Simulation summary

According to r²SCAN+rVV10, Sr3In4Pb (Cmcm) has an elongation of the Wulff shape of 1.16, a flatness of the Wulff construction of 1.05, a dominant facet family's share of the equilibrium crystal shape (ECS) area of 26 %, a ⟨γ⟩_Wulff of 0.72 J/m2, a 5 nm particle formation energy of -0.457 eV/atom and an ECS sphericity of 0.94.
According to r2SCAN, La3 Sn1 (Pm-3m, cubic) has an elongation of the Wulff shape of 1, a flatness of the Wulff construction of 1, a dominant facet family's share of the equilibrium crystal shape (ECS) area of 50 %, a ⟨γ⟩_Wulff of 0.799 J/m2, a 5 nm particle formation energy of -0.356 eV/atom and an ECS sphericity of 0.96.
According to r²SCAN+rVV10, Sb3 Y5 (P6_3/mcm, hexagonal) has an elongation of the Wulff shape of 1, a flatness of the Wulff construction of 1.06, a dominant facet family's share of the equilibrium crystal shape (ECS) area of 39 %, a ⟨γ⟩_Wulff of 1.106 J/m2, a 5 nm particle formation energy of -0.881 eV/atom and an ECS sphericity of 0.96.
According to r²SCAN+rVV10, Cu2C3S3 (P-1) has an elongation of the Wulff shape of 1.05, a flatness of the Wulff construction of 2.2, a dominant facet family's share of the equilibrium crystal shape (ECS) area of 32 %, a ⟨γ⟩_Wulff of 0.49 J/m2, a 5 nm particle formation energy of 0.095 eV/atom and an ECS sphericity of 0.80.
At the r2SCAN level, Co3 Ir2 (C2/m, monoclinic) shows an elongation of the Wulff shape of 1.04, a flatness of the Wulff construction of 1.03, a ⟨γ⟩_Wulff of 2.239 J/m2, a 5 nm particle formation energy of 0.295 eV/atom and an ECS sphericity of 0.92.
At the r2SCAN level, Co6 Ga1 Mn5 (Cmmm, orthorhombic) shows an elongation of the Wulff shape of 1.02, a flatness of the Wulff construction of 1.01, a ⟨γ⟩_Wulff of 2.248 J/m2, a 5 nm particle formation energy of 0.052 eV/atom and an ECS sphericity of 0.96.
At the r2SCAN level, Sc3IrO7 (C2221) shows an elongation of the Wulff shape of 1.121, a flatness of the Wulff construction of 1.11, a dominant facet family's share of the equilibrium crystal shape (ECS) area of 55 %, a ⟨γ⟩_Wulff of 1.09 J/m2, a 5 nm particle formation energy of -2.721 eV/atom and an ECS sphericity of 0.86.
According to r2SCAN, F6 K2 Mg1 Zn1 (P4/mmm, tetragonal) has an elongation of the Wulff shape of 1, a flatness of the Wulff construction of 1.01, a dominant facet family's share of the equilibrium crystal shape (ECS) area of 59 %, a ⟨γ⟩_Wulff of 0.60 J/m2, a 5 nm particle formation energy of -3.138 eV/atom and an ECS sphericity of 0.862.
At the r2SCAN level, ErUC2 (R-3m) shows an elongation of the Wulff shape of 1, a flatness of the Wulff construction of 1.018, a ⟨γ⟩_Wulff of 1.16 J/m2 and a 5 nm particle formation energy of -0.308 eV/atom.
At the r2SCAN level, Hf1 Ta1 Tc2 (Fm-3m, cubic) shows an elongation of the Wulff shape of 1, a flatness of the Wulff construction of 1, a dominant facet family's share of the equilibrium crystal shape (ECS) area of 53 %, a ⟨γ⟩_Wulff of 2.961 J/m2, a 5 nm particle formation energy of -0.179 eV/atom and an ECS sphericity of 0.97.